Computed values

At the r²SCAN level, tetragonal Hg10PbGe4Te20 (space group I-4, no. 82) shows a theoretical density of 7.02 g cm⁻³, a formation energy ΔE_cp relative to the most competing phases of 25 meV atom⁻¹ and an E_coh of 2.10 eV/atom.

According to r²SCAN+U, tetragonal CdCuO2 (space group I41/a, no. 88) has a theoretical density of 7.55 g cm⁻³.

At the r²SCAN+U+rVV10 level, BiCo2GaO5 (space group Pbca) shows a theoretical density of 6.81 g cm⁻³ and a formation energy ΔE_cp relative to the most competing phases of 57 meV atom⁻¹.

According to GGA-PBEsol, tetragonal SnLaBa (space group I4/mmm, no. 139) has a theoretical density of 5.74 g cm⁻³, a formation energy ΔE_cp relative to the most competing phases of 55 meV atom⁻¹ and a density of states at the Fermi level of 0.79 per eV per atom.

At the r²SCAN+rVV10 level, trigonal Zr2MgTbNaB5 (space group P-3, no. 147) shows a theoretical density of 4.62 g cm⁻³, a formation energy ΔE_cp relative to the most competing phases of 39 meV atom⁻¹ and a density of states at the Fermi level of 0.25 per eV per atom.

At the r²SCAN level, chi-Co3W (spin polarization neglected) shows a theoretical density of 13.36 g cm⁻³, an E_coh of 5.40 eV/atom and a density of states at the Fermi level of 1.073 per eV per atom.

According to r²SCAN+rVV10, amorphous Sb41Te31Se28 (remark: a learned potential made the glass) has a density (d) of 5.615 g cm⁻³, a Young's modulus of elasticity of 22.373 GPa, a mean coordination of 2.657, a mean bond length of 2.788 Å and a formation energy of -0.092 eV/atom.

When B (P42/nnm) is measured, the density is 2.31 g/cm³ (α-tetragonal, possibly impurity-stabilised). According to r²SCAN, B (space group P42/nnm) has a theoretical density of 2.33 g cm⁻³.

As measured, TaAlO4 (alumotantite, Pbcn) has a density of 7.47 g/cm³. According to r²SCAN+rVV10, monoclinic TaAlO4 (space group C2/m, no. 12) has a theoretical density of 6.44 g cm⁻³, a formation energy ΔE_cp relative to the most competing phases of 31 meV atom⁻¹ and an E_coh of 7.12 eV/atom.

At the r²SCAN level, tetragonal GaScO (space group I4/mmm, no. 139) shows a theoretical density of 4.21 g cm⁻³, a formation energy ΔE_cp relative to the most competing phases of 232 meV atom⁻¹, an E_coh of 5.37 eV/atom and a density of states at the Fermi level of 0.27 per eV per atom.

At the r²SCAN level, hexagonal Nb3KC2S2 (space group P63/mmc, no. 194) shows a theoretical density of 5.42 g cm⁻³, a formation energy ΔE_cp relative to the most competing phases of 127 meV atom⁻¹, an E_coh of 6.08 eV/atom and a density of states at the Fermi level of 0.31 per eV per atom.

At the GGA-PBEsol level, rhombohedral Zn2SnPb2Te5 (space group R3m, no. 160) shows a theoretical density of 7.640 g cm⁻³, an average nearest-neighbour interatomic distance of 3.011 Å, a unit-cell edge length a of 4.280 Å, a c lattice constant of 53.50 Å and an avg. NN distance at the Zn site (6 neighbors) of 2.902 Å.